formula  method  closest Rb–F contact distance [Å]
B2 rubidium fluoride  DFT-r2SCAN  2.92